According to vdW-DF3-opt1, CH3N3O2S [P-1] (+2% uniaxial strain along [001]) has a theoretical E$_{gap}$ of 4.3 eV. According to GGA-PBEsol, trigonal VTiSiC$_{3}$ [P3m1, no. 156] (+2.4% shear strain between [11-20] and [1-100]) has a lowest zone-center optical phonon frequency (negative if imaginary) of 96.30 cm-1. According to r²SCAN, hexagonal ScMn$_{6}$Sn$_{2}$Ge$_{4}$ [P6/mmm, no. 191] has a modulus of rigidity of 77.3 GPa, a Young's modulus of elasticity of 187 GPa, a Poisson ratio of 0.21, a density of 7.50 g cm⁻³, a bulk modulus B of 107 GPa and an A$_{U}$ of 0.03. At the rev-vdW-DF2 level, tetragonal BaGaAlSe$_{4}$ [P4/nbm, no. 125] shows a V/N of 30 Å3/atom.